First-principles data

La$_5$CO$_4$ (space group #71) by DFT (r2SCAN) -> shear modulus G 64 GPa, tensile modulus 164 GPa
BaMn(SO4)2 (space group R-3) by r²SCAN+U -> shear modulus G 31.8 GPa, tensile modulus 80.5 GPa, Poisson ratio 0.27, ρ$_{calc}$ 4.05 g/cm³, B 56.1 GPa, universal anisotropic index 0.94